As4Pd3Sr2Zn [P-4m2, No. 115]
functional: r2SCAN
wavelength (dip in reflectance): 490 nm
reflectance (dip in reflectance): 27 %